Computed values

RhTaB (space group Cmcm) | DFT (r2SCAN) | imaginary dielectric function ε_2 (interband only) at 0.5 eV 51 | imaginary dielectric function ε_2 (interband only) at 0.75 eV 39 | imaginary dielectric function ε_2 (interband only) at 1 eV 34 | imaginary dielectric function ε_2 (interband only) at 1.25 eV 33 | imaginary dielectric function ε_2 (interband only) at 1.5 eV 29 | imaginary dielectric function ε_2 (interband only) at 2 eV 24
ordered Ti2Ge0.5Si0.5C (space group P-6m2) | DFT (r2SCAN) | imaginary dielectric function ε_2 (interband only) at 0.5 eV 32 | imaginary dielectric function ε_2 (interband only) at 0.75 eV 23 | imaginary dielectric function ε_2 (interband only) at 1 eV 22 | imaginary dielectric function ε_2 (interband only) at 1.25 eV 21 | imaginary dielectric function ε_2 (interband only) at 1.5 eV 19 | imaginary dielectric function ε_2 (interband only) at 2 eV 18
Mo3Ta4Ti4 (space group C2/m) | DFT (r2SCAN) | imaginary dielectric function ε_2 (interband only) at 0.5 eV 120 | imaginary dielectric function ε_2 (interband only) at 0.75 eV 69 | imaginary dielectric function ε_2 (interband only) at 1 eV 50 | imaginary dielectric function ε_2 (interband only) at 1.25 eV 40 | imaginary dielectric function ε_2 (interband only) at 1.5 eV 32 | imaginary dielectric function ε_2 (interband only) at 2 eV 23
Mg5Ag4Sn (space group P4/mmm) | DFT (r2SCAN) | imaginary dielectric function ε_2 (interband only) at 0.5 eV 92 | imaginary dielectric function ε_2 (interband only) at 0.75 eV 75 | imaginary dielectric function ε_2 (interband only) at 1 eV 45 | imaginary dielectric function ε_2 (interband only) at 1.25 eV 21 | imaginary dielectric function ε_2 (interband only) at 1.5 eV 20 | imaginary dielectric function ε_2 (interband only) at 2 eV 14